{"formula": "SnO2-terminated BaSnO3(001)/Pd(111) interface", "xc": "r2SCAN+rVV10", "separation between the metal and substrate slabs [Å]": 2.19}
{"formula": "LiGaO2(100)/Pt(111) interface", "xc": "r2SCAN+rVV10", "separation between the metal and substrate slabs [Å]": 2.11}
{"formula": "LaAlO3(11−20)/Mo(110) interface", "xc": "r2SCAN+rVV10", "separation between the metal and substrate slabs [Å]": 1.81}
{"formula": "Pt2Si(101)/Ni(001) interface", "xc": "r2SCAN+rVV10", "separation between the metal and substrate slabs [Å]": 1.91}
{"formula": "LaAlO3(10−14)/Zn(0001) interface", "xc": "r2SCAN+rVV10", "separation between the metal and substrate slabs [Å]": 2.35}
{"formula": "polar orthorhombic hafnia-type HfO2(210)/Ta(110) interface", "xc": "r2SCAN+rVV10", "separation between the metal and substrate slabs [Å]": 1.38}
{"formula": "Rh(111) on HfO2(110) (polar orthorhombic hafnia structure)", "xc": "r2SCAN+rVV10", "separation between the metal and substrate slabs [Å]": 2.09}
{"formula": "polar orthorhombic hafnia-type HfO2(210)/V(110) interface", "xc": "r2SCAN+rVV10", "separation between the metal and substrate slabs [Å]": 1.38}
{"formula": "1L-WSSe (Se side down) on a TaN(100) electrode", "xc": "r2SCAN+rVV10", "sheet-to-surface distance [Å]": 2.85, "work function Φ of the contact [eV]": 3.11, "vacuum level (VL) shift due to the added sheet [eV]": 1.34}
{"formula": "corundum-type Ga2O3(01−12)/CuZn(110) interface", "xc": "r2SCAN+rVV10", "separation between the metal and substrate slabs [Å]": 1.75}
{"formula": "CaTiO3(001)/W(110) interface", "xc": "r2SCAN+rVV10", "separation between the metal and substrate slabs [Å]": 1.43}
{"formula": "PbO(001)/CuAu(101) interface", "xc": "r2SCAN+rVV10", "separation between the metal and substrate slabs [Å]": 2.71}
{"formula": "TiN(001) on NaTaO3(001) (orthorhombic perovskite structure)", "xc": "r2SCAN+rVV10", "separation between the metal and substrate slabs [Å]": 1.80}